DFT results

compound, symmetry, case, functional, volume [Å³ per atom]
MgAuZn2Se4, #121, (001) plane strained biaxially by -1.2%, r2SCAN, 24.0